Computed values

We ran r²SCAN on hafnium(IV) nitride in C2/m, #12 and found that its single-crystal elastic constant C44 is 128 GPa, its single-crystal elastic constant C55 is 127 GPa, its single-crystal elastic constant C66 is 105 GPa, its single-crystal elastic constant C15 is -9.7 GPa, its single-crystal elastic constant C25 is -7.6 GPa and its single-crystal elastic constant C35 is -1.1 GPa. We ran r²SCAN on AsCaO5Sc in C2/c, #15 and found that its mean Bader atomic volume of calcium is 12.5 Å3, its mean Bader atomic volume of scandium is 8.4 Å3, its mean Bader atomic volume of arsenic is 7.6 Å3 and its mean Bader atomic volume of oxygen is 15.1 Å3.